{"formula": "Ti4AlGeN2", "sg": "P-6m2", "xc": "r2SCAN", "net magnetisation per formula unit [μ_B]": 0.00}
{"formula": "intermetallic FePtMn2", "sg": "F-43m", "xc": "PBEsol", "remark": "another spin order may be lower", "net magnetic moment [μB/formula unit]": 7.50}